{"formula": "BaAl2Se4", "sg": "Ama2", "xc": "MACE-MPA-0 (machine-learned potential)", "cell volume V (28 atoms) [Å³]": 858.5, "volume per atom [Å³]": 30.66}
{"formula": "rocksalt calcium selenide", "xc": "r²SCANh", "cell volume V [Å³]": 209.7, "number of atoms in the cell": 8}